DFT results

| formula | space group | method | remark | result |
|---|---|---|---|---|
| calcium vanadium nitride (Ca₃VN₃) | Cmcm | r2SCAN meta-GGA | - | conventional cell volume (28 atoms) 443.1 Å³; volume per atom 15.83 Å³ |
| magnesium cadmium selenide (MgCd₂Se₃) | Cmc2₁ | r²SCAN+rVV10 | - | unit cell volume (Z = 4) 661.9 Å³ |
| Cd₂SiTe₄ | I4̄2m | r2SCAN meta-GGA | - | cell volume V 488.9 Å³; number of formula units Z 2 |
| ordered PbSnS₁.₅Se₀.₅ | R3̄m | GGA-PBEsol | - | cell volume V (hexagonal axes) 607.8 Å³; number of atoms in the cell 24 |
| Na₂K₂OI₂ | I4/mmm | GGA-PBEsol | - | cell volume 423.4 Å³; number of formula units Z 2 |
| CuBe2 | Fd-3m | GGA-PBE | - | unit cell volume (24 atoms) 215.8 Å³ |
| LaAg5 | P6/mmm | r²SCAN+D3(BJ) | - | volume of the unit cell 124.6 Å³; number of atoms in the cell 6 |
| ZnCd₃S₃Se | Pm | DFT-LDA | - | cell volume V 185.0 Å³; number of formula units Z 1 |
| Co-Ni-Al compound Co₄NiAl₃ | P4mm | EAM (force field) | doubtful: it relaxed to a cell whose proportions differ from the given one's by over 8% | unit cell volume (8 atoms) 93.58 Å³ |
| strontium copper gold antimonide (Sr₄CuAuSb₂) | P4/mmm | vdW-DF3-opt2 | - | unit cell volume (Z = 1) 235.9 Å³; volume per atom 29.48 Å³ |
| zinc manganese tantalum oxide (Zn₃Mn₂Ta₄O₁₆) | P1 | r2SCAN meta-GGA | - | cell volume 287.2 Å³; number of formula units Z 1 |
| GaTeI | P-3m1 | r²SCAN+D4 | - | unit cell volume (Z = 2) 211.6 Å³ |
| silver copper gold iodide (AgCuAuI₄) | I4̄ | WC | - | unit cell volume (Z = 2) 446.1 Å³ |
| rock-salt SnSb | Fm-3m | GGA-PBE | - | cell volume (Z = 4) 236.0 Å³; volume per atom 29.50 Å³ |
| manganese arsenide (MnAs₂) | I4/mcm | r2SCAN meta-GGA | - | volume of the conventional unit cell (12 atoms) 187.4 Å³; volume per atom 15.62 Å³ |
| hafnium aluminum carbide (Hf₂AlC) | R3̄m | r2SCAN meta-GGA | - | unit-cell volume (hexagonal axes, Z = 3) 198.4 Å³ |
| HfTi3O8 | C222 | GGA-PBEsol | - | unit-cell volume 287.0 Å³; number of formula units Z 2 |
| cesium sodium gold oxide (Cs₂NaAuO) | P4/mmm | GGA-PBEsol | - | cell volume V 153.5 Å³; number of atoms in the cell 5 |
| PdCuSbSe₃ | P2₁2₁2₁ | r2SCAN meta-GGA | - | unit cell volume 550.6 Å³; number of atoms in the cell 24; volume per atom 22.94 Å³ |
| cadmium zinc oxide (CdZnO₂) | I4₁/amd | SevenNet-l3i5 (machine-learned potential) | - | cell volume 193.0 Å³; number of formula units Z 4 |
| zinc mercury telluride (Zn₂HgTe₃) | I2₁2₁2₁ | r2SCAN meta-GGA | - | volume of the conventional unit cell (24 atoms) 665.4 Å³; volume per atom 27.72 Å³ |
| bismuth lead tin oxide (Bi₂PbSnO₆) | P4/mmm | GGA-PBEsol | - | conventional cell volume 147.0 Å³; number of formula units Z 1 |
| Cd₂MgSe₂S | P2₁ | GGA-PBEsol | - | unit cell volume 315.6 Å³; number of atoms in the cell 12; volume per atom 26.30 Å³ |
| ordered MgS₀.₂₅Se₀.₂₅Te₀.₅ | P3m1 | GGA-PBEsol | - | unit cell volume 228.4 Å³; number of atoms in the cell 8 |
| PdCu₃SbSe₅ | P4mm | r²SCAN+rVV10 | - | conventional cell volume (10 atoms) 195.8 Å³ |
| Mn₇S₂Cl₁₀ | C2/m | r²SCAN+U | - | unit cell volume (38 atoms) 874.8 Å³ |
| SiP₂N₄S | P2₁ | r2SCAN meta-GGA | - | conventional cell volume (Z = 4) 419.5 Å³ |
| Mg-Cu compound Mg₅Cu | P6̄2m | EAM (force field) | - | unit cell volume (6 atoms) 125.4 Å³; volume per atom 20.89 Å³ |
| tantalum tungsten carbide (TaWC₂) | R3m | r2SCAN meta-GGA | - | unit cell volume (hexagonal axes) 130.0 Å³; number of atoms in the cell 12; volume per atom 10.83 Å³ |
| CdBeGe₂As₄ | Pc | r2SCAN meta-GGA | - | unit-cell volume (Z = 2) 359.0 Å³ |
| W7Ru | P-4m2 | GFN1-xTB (tight binding) | - | volume of the conventional unit cell (Z = 1) 138.6 Å³ |
| ordered Sr₀.₅Ca₀.₅Zr₀.₅Ti₀.₅O₃ | F4̄3m | GGA-PBEsol | - | unit cell volume (40 atoms) 509.3 Å³; volume per atom 12.73 Å³ |